Computed values

Fe₂CuGa intermetallic in I4/mmm, #139 was studied in DFT (r2SCAN), where its ε′(633 nm) equals -6.4 and its ε_2 at 633 nm equals 17.

Within DFT (r2SCAN), MnNiRhGe (manganese nickel rhodium germanide) in I4̄m2, #119 is found to have an ε′(633 nm) of 3.1 and an ε_2 at 633 nm of 18.

Within DFT (r2SCAN), MgAg₆Al₂ intermetallic in P4₂/mnm, #136 is found to have an ε′(633 nm) of -11 and an ε_2 at 633 nm of 17.

Within DFT (r2SCAN), HfNiAl₃ intermetallic in Pnma, #62 is found to have an ε′(633 nm) of 3.1 and an ε_2 at 633 nm of 22.

ordered Ba₀.₂Ca₀.₈Pd in P4/mmm, #123 was studied in DFT (r2SCAN), where its ε′(633 nm) equals -10 and its ε_2 at 633 nm equals 10.

MoMnB₃ (molybdenum manganese boride) in Cmcm, #63 was studied in DFT (r2SCAN), where its ε′(633 nm) equals -3.7 and its ε_2 at 633 nm equals 23.

Within DFT (r2SCAN), PaCo₃P (protactinium cobalt phosphide) in I4mm, #107 is found to have an ε′(633 nm) of 9.9 and an ε_2 at 633 nm of 33.

Within DFT (r2SCAN), Y₅P₄O in I4, #79 is found to have an ε′(633 nm) of 9.7 and an ε_2 at 633 nm of 5.7.

MnNiCu₂ intermetallic in I4/mmm, #139 was studied in DFT (r2SCAN), where its ε′(633 nm) equals -0.08 and its ε_2 at 633 nm equals 22.

Er₂Ni₂Al intermetallic in Immm, #71 was studied in DFT (r2SCAN), where its ε′(633 nm) equals -2.4 and its ε_2 at 633 nm equals 19.

Ni4CuGa3 in P4/mmm was studied in DFT (r2SCAN), where its ε′(633 nm) equals -5.1 and its ε_2 at 633 nm equals 13.

Ag6ZnGa in P-1 was studied in DFT (r2SCAN), where its ε′(633 nm) equals -19 and its ε_2 at 633 nm equals 9.3.

Ca₃Ni₂Ga₃ intermetallic in Cmcm, #63 was studied in DFT (r2SCAN), where its ε′(633 nm) equals -5.4 and its ε_2 at 633 nm equals 14.

Within DFT (r2SCAN), TiVNi in P4/nmm is found to have an ε′(633 nm) of 3.8 and an ε_2 at 633 nm of 25.

Pd₆Pt₂Bi intermetallic in C2/m, #12 was studied in DFT (r2SCAN), where its ε′(633 nm) equals -12 and its ε_2 at 633 nm equals 22.

LaRh₂P₂ (lanthanum rhodium phosphide) in P4/nmm, #129 was studied in DFT (r2SCAN), where its ε_2 at 633 nm equals 17.